{"formula": "Sc2SbS5", "sg": "P-1", "xc": "r2SCAN+rVV10", "theoretical direct gap Eg^dir [eV]": 1.41}
{"formula": "La20Cu9O40", "sg": "P-1", "xc": "r2SCAN", "energy above the convex hull [meV atom⁻¹]": 33, "atomization energy per atom [eV per atom]": 6.17, "ρ_calc [g/cm3]": 7.03}
{"formula": "Ba2Mg12Si7", "sg": "P-6", "xc": "r2SCAN", "stiffness matrix element C11 [GPa]": 113, "stiffness matrix element C12 [GPa]": 30.1, "stiffness matrix element C13 [GPa]": 20.4, "stiffness matrix element C33 [GPa]": 121, "stiffness matrix element C44 [GPa]": 35.2}
{"formula": "MnRhTeO6", "sg": "P-31c", "xc": "r2SCAN+U", "bulk modulus B0 [GPa]": 116}
{"formula": "Ag3Bi", "sg": "Pmmn", "xc": "r2SCAN", "heat of formation [eV per atom]": 0.1}
{"formula": "CaPtH6", "sg": "R-3m", "xc": "r2SCAN", "average QTAIM charge of Ca [e]": 1.61, "average QTAIM charge of Pt [e]": -0.01, "average QTAIM charge of H [e]": -0.27}
{"formula": "Au2SbAs", "sg": "R-3m", "xc": "r2SCAN", "real permittivity ε′ at 633 nm": -24, "imaginary part of the dielectric function at 633 nm": 17}
{"formula": "Ca2SrHf2O7", "sg": "I4/mmm", "xc": "r2SCAN+D3(BJ)", "minimum optical phonon frequency ω_min at the Γ point (imaginary modes negative) [1/cm]": -109.2, "average high-frequency dielectric constant": 3.912, "long-wavelength refractive index n∞ averaged over polarisation directions": 1.978, "Δn (ne − no)": 0.029}